Calculated properties

When Pd₃BrCl₅ [#8] is calculated with DFT-HSE06, the calculated band gap is 2.1 eV.

When AgMo [#51] is calculated with DFT-r2SCAN, the calculated band gap is 0.0 eV.